Calculations on SrBa₄Cl₁₀ in I4/m, No. 87 with r2SCAN+rVV10 yield an energy separation between the two highest valence bands of 0.00 eV.
Calculations on Ag₄Cl₃F in Pmmn, No. 59 with r2SCAN yield an energy separation between the two highest valence bands of 0.00 eV.
Calculations on Na3Nd2TbS6 in C2/m with r2SCAN yield an energy separation between the two highest valence bands of 0.00 eV.
Calculations on TlGeS2 in Pnma with r2SCAN+rVV10 yield an energy separation between the two highest valence bands of 0.15 eV.
Calculations on ZrCaO₃ in P4mm, No. 99 with r2SCAN yield an energy separation between the two highest valence bands of 0.00 eV.
Calculations on ZnRbIBr₂ in P2₁/m, No. 11 with r2SCAN+rVV10 yield an energy separation between the two highest valence bands of 0.00 eV.
Calculations on InF₄ in C2/m, No. 12 with r2SCAN+rVV10 yield an energy separation between the two highest valence bands of 0.00 eV.
With r2SCAN, we obtain for Sr2Mg3F10 in C2/m an energy separation between the two highest valence bands of 0.00 eV.
Calculations on YF₃ in Cmcm, No. 63 with r2SCAN yield an energy separation between the two highest valence bands of 0.04 eV.
Calculations on VThO₄Br in C2/m, No. 12 with r2SCAN yield an energy separation between the two highest valence bands of 0.51 eV.
Calculations on SrAg2S2 in I41/amd with r2SCAN yield an energy separation between the two highest valence bands of 0.00 eV.
With r2SCAN, we obtain for RbInF4·2H2O in C2/c an energy separation between the two highest valence bands of 0.02 eV.
Calculations on ThGaInCl₆ in P-31c, No. 163 with r2SCAN+rVV10 yield an energy separation between the two highest valence bands of 0.00 eV.
Calculations on ZnCoRbH₆ in P312, No. 149 with r2SCAN yield an energy separation between the two highest valence bands of 0.00 eV.
With r2SCAN+rVV10, we obtain for BeK₂Cs₂As₂ in R-3m, No. 166 an energy separation between the two highest valence bands of 0.14 eV.
With r2SCAN, we obtain for CdKAsF₆ in P312, No. 149 an energy separation between the two highest valence bands of 2.09 eV.
Calculations on C₂H₇N₃O₃ in Pna2₁, No. 33 with r2SCAN+rVV10 yield an energy separation between the two highest valence bands of 0.00 eV.
With r2SCAN, we obtain for BiCa₂F in P4/nmm, No. 129 an energy separation between the two highest valence bands of 0.00 eV.
With r2SCAN, we obtain for RhSbF₆ in Fm-3m, No. 225 an energy separation between the two highest valence bands of 0.00 eV.
With r2SCAN+rVV10, we obtain for C₄H₇BrINS₂ in Cc, No. 9 an energy separation between the two highest valence bands of 0.00 eV.
With r2SCAN+rVV10, we obtain for C₁₁H₁₁F₂NO₃ in P2₁, No. 4 an energy separation between the two highest valence bands of 0.00 eV.
With r2SCAN+rVV10, we obtain for Rb2PdP2 in Cmcm an energy separation between the two highest valence bands of 0.40 eV.
Calculations on GaCs₆Sb₃ in P2₁/m, No. 11 with r2SCAN+rVV10 yield an energy separation between the two highest valence bands of 0.07 eV.
With r2SCAN, we obtain for GaInF₄ in C2/m, No. 12 an energy separation between the two highest valence bands of 1.41 eV.